formula; symmetry; system; experiment; functional; remark; result
LiNbO3-type MgO3Ti; R3c, rhombohedral; -; "MgO3Ti (R-3): linear thermal expansion coefficient = 9.2 10⁻⁶/K (313 to 673 K, commercial dielectric ceramic grade), heat capacity = 91.88 J/(mol K) (298 K); MgO3Ti (geikelite, R-3): standard entropy = 74.6 J/(mol K) (298.15 K)"; DFT (PBEsol); -; "min. optical phonon freq. at Γ (imag. as negative) 241.9 cm^-1; average high-frequency dielectric constant 5.157; linear CTE α_avg (300 K) 7.539 10⁻⁶/K; average Grüneisen parameter at 300 K 1.283; molar heat capacity at constant pressure and 300 K 93.30 J/(mol K); entropy at 298.15 K 75.15 J/(mol K)"
GeSbF5; P1; -; -; r²SCAN+rVV10; -; "constant-volume heat capacity at 50 K 49.0 J/(mol K); constant-volume heat capacity at 100 K 92.4 J/(mol K); constant-volume heat capacity at 200 K 135.1 J/(mol K); constant-volume heat capacity at 298 K 152.6 J/(mol K); constant-volume heat capacity at 600 K 168.0 J/(mol K); constant-volume heat capacity at 1000 K 172.2 J/(mol K)"
Ge2Nb2Ni; C2/m, monoclinic; -; -; DFT (r2SCAN); -; "energy above the convex hull 34 meV per atom; cohesive energy Ec 5.52 eV per atom; DOS at EF 0.21 per eV per atom; unrenormalized Sommerfeld coefficient γ0 2.45 mJ/(mol K²); D_calc 8.56 g/cm3"
BaCaO6Ti2; Amm2, orthorhombic; -; -; DFT (r2SCAN); -; "constant-volume heat capacity at 50 K 29 J/(mol K); constant-volume heat capacity at 100 K 84 J/(mol K); constant-volume heat capacity at 200 K 159 J/(mol K); constant-volume heat capacity at 298 K 196 J/(mol K); constant-volume heat capacity at 600 K 233 J/(mol K); constant-volume heat capacity at 1000 K 243 J/(mol K)"
CaF3K; Pnma, orthorhombic; -; -; DFT (r2SCAN); -; "constant-volume heat capacity at 50 K 31.5 J/(mol K); constant-volume heat capacity at 100 K 68.0 J/(mol K); constant-volume heat capacity at 200 K 101.0 J/(mol K); constant-volume heat capacity at 298 K 112.5 J/(mol K); constant-volume heat capacity at 600 K 121.5 J/(mol K); constant-volume heat capacity at 1000 K 123.5 J/(mol K)"
HfNbS4; C2/m, monoclinic; -; -; PBEsol+DMFT; -; Sommerfeld coefficient 6.570 mJ/(mol K²)
LaYNi4; F-43m; -; -; DFT (r2SCAN); -; "energy above the convex hull 30 meV per atom; cohesive energy Ec 4.74 eV per atom; DOS at EF 0.42 per eV per atom; unrenormalized Sommerfeld coefficient γ0 5.88 mJ/(mol K²); D_calc 8.17 g/cm3"
amorphous La19.8Ti13.1Y4.5O62.6; -; -; -; r²SCAN+rVV10; a learned potential made the glass; "vibrational contribution to the entropy at 300 K 2.69 k_B per atom; zero-point energy per atom 60.5 meV per atom"
Co2La; R3m, rhombohedral; -; -; DFT (r2SCAN); -; "energy above the convex hull 117 meV per atom; cohesive energy Ec 4.39 eV per atom; DOS at EF 0.57 per eV per atom; unrenormalized Sommerfeld coefficient γ0 4.05 mJ/(mol K²); D_calc 8.48 g/cm3"
Ca3Cs2I8; C2/m, monoclinic; -; -; a learned potential, harmonic, on a structure that the potential relaxed and DFT didn't; -; "first phononic band gap edge ratio from a machine-learned interatomic potential (upper/lower, 1 when there is no gap) 1.46; MLIP zero-point energy E_ZPE 15.9 meV per atom; harmonic lattice entropy at 298 K from ML force field phonons 690 J/(mol K)"
Na5Tl2O5; C2/m; -; -; DFT (r2SCAN); -; "energy above the convex hull 69 meV per atom; cohesive energy Ec 3.19 eV per atom; DOS at EF 0.10 per eV per atom; unrenormalized Sommerfeld coefficient γ0 2.8 mJ/(mol K²); D_calc 5.71 g/cm3; SOC-corrected formation energy -1.197 eV per atom"
anatase-type O2Zr; -; -; O2Zr (baddeleyite, P21/c): heat capacity = 56.1 J/(mol K) (298 K); r²SCAN, quasi-harmonic to first order, at constant pressure, with the electrons' part, if any; -; r2SCAN isobaric heat capacity at 300 K 57.6 J/(mol K)
Cr2W; I4/mmm, tetragonal; -; -; PBEsol+DMFT; -; Sommerfeld coefficient 5.328 mJ/(mol K²)
Ba6Au2Al; Immm; -; -; DFT (r2SCAN); -; "energy above the convex hull 39 meV per atom; cohesive energy Ec 2.92 eV per atom; DOS at EF 0.77 per eV per atom; unrenormalized Sommerfeld coefficient γ0 16.29 mJ/(mol K²); D_calc 5.46 g/cm3; SOC-corrected formation energy -0.401 eV per atom"
AlIn4Sr5; P4/mmm, tetragonal; -; -; DFT (r2SCAN); -; "energy above the convex hull 56 meV per atom; cohesive energy Ec 2.67 eV per atom; DOS at EF 0.51 per eV per atom; unrenormalized Sommerfeld coefficient γ0 12.0 mJ/(mol K²); D_calc 4.67 g/cm3"
IrLiNa2O4; P2/m, monoclinic; -; -; DFT (r2SCAN); -; "lattice vibrational entropy at 50 K 6.4 J/(mol K); lattice vibrational entropy at 100 K 30.4 J/(mol K); lattice vibrational entropy at 200 K 93.6 J/(mol K); lattice vibrational entropy at 298 K 149.6 J/(mol K); lattice vibrational entropy at 600 K 271.2 J/(mol K); lattice vibrational entropy at 1000 K 368.8 J/(mol K)"
Co5ErP3; Pnma, orthorhombic; -; -; DFT (r2SCAN); -; "energy above the convex hull 0.0 meV per atom; DOS at EF 0.38 per eV per atom; unrenormalized Sommerfeld coefficient γ0 8.10 mJ/(mol K²); D_calc 8.60 g/cm3; total moment (4f moments not included) 0.00 μB per formula unit"
CoAu2CuGe2; C2/m; on the lattice of CoAu2CuSn2; -; PBEsol+DMFT; -; Sommerfeld coefficient 21.282 mJ/(mol K²)
CaLaRh4; F-43m, cubic; -; -; DFT (r2SCAN); -; "energy above the convex hull 0.0 meV per atom; cohesive energy Ec 5.22 eV per atom; DOS at EF 0.72 per eV per atom; unrenormalized Sommerfeld coefficient γ0 10.14 mJ/(mol K²); D_calc 8.96 g/cm3"
BaO7Si2Zr; P2_1/c, monoclinic; -; -; DFT (r2SCAN); -; "lattice vibrational entropy at 50 K 15 J/(mol K); lattice vibrational entropy at 100 K 52 J/(mol K); lattice vibrational entropy at 200 K 130 J/(mol K); lattice vibrational entropy at 298 K 198 J/(mol K); lattice vibrational entropy at 600 K 350 J/(mol K); lattice vibrational entropy at 1000 K 480 J/(mol K)"
AgS8Ti4; F-43m, cubic; -; -; DFT (r2SCAN); -; "energy above the convex hull 22 meV per atom; cohesive energy Ec 4.84 eV per atom; DOS at EF 0.48 per eV per atom; unrenormalized Sommerfeld coefficient γ0 14.7 mJ/(mol K²); D_calc 3.55 g/cm3"
amorphous Si23.4Zn9.3Al4.5O62.8; -; -; -; r²SCAN+rVV10; a learned potential made the glass; "vibrational contribution to the entropy at 300 K 1.95 k_B per atom; zero-point energy per atom 94.3 meV per atom"
hexagonal Fe3Sn; -; -; -; DFT (r2SCAN); -; "mass density at 300 K 8.26 g/cm3; B_static 117 GPa; 0 K bulk modulus 114 GPa; 300 K bulk modulus 109 GPa; constant-pressure heat capacity at 300 K 98.0 J/(mol K); specific heat c at T = 300 K 0.342 J g⁻¹ K⁻¹"
Ti5WRu4; P4/mmm; -; -; PBEsol+DMFT; -; Sommerfeld coefficient 12.90 mJ/(mol K²)